Computed values

Task: estimate the HSE06 hybrid DFT result for La5 O12 V2 [C2/m] (remark: the magnetic order is undecided).
Answer: magnetic moment 0.00 μB per formula unit

Task: estimate the HSE06 hybrid DFT result for L12 VPd3 (remark: other calculations of this phase find no net moment).
Answer: magnetic moment 2.14 μB per formula unit

Task: estimate the r2SCAN meta-GGA result for Ti5Ir [Cmmm].
Answer: magnetic moment 0.00 μB per formula unit

Task: estimate the r2SCAN+rVV10 result for Hf1 La1 Se5 Y1 [P21/c].
Answer: magnetic moment 0.00 μB per formula unit

Task: estimate the r2SCAN+rVV10 result for Na4RhH4 [I4/m].
Answer: magnetic moment 0.00 μB per formula unit

Q: What does DFT (PBEsol) give for Cu1 Fe3 N1 [Pm-3m]?
A: The magnetic moment is 4.69 μB per formula unit.

Task: estimate the r2SCAN meta-GGA result for BeCdSn2P4 [I-4].
Answer: magnetic moment 0.00 μB per formula unit

Task: estimate the optB88-vdW result for Ce1 P12 Ru4 [Im-3].
Answer: magnetic moment 0.00 μB per formula unit

Task: estimate the r2SCAN meta-GGA result for B1 zinc monoxide.
Answer: magnetic moment 0.00 μB per formula unit

Task: estimate the WC result for Co3 Ru1 W2 [R-3m] (remark: another spin order may be lower).
Answer: magnetic moment 2.46 μB per formula unit

Task: estimate the r2SCAN+rVV10 result for K2CaFeO4 [I-4].
Answer: magnetic moment 0.00 μB per formula unit

Task: estimate the HSE06+D3 result for germanium(IV) selenide (GeSe2) [Fdd2].
Answer: magnetic moment 0.00 μB per formula unit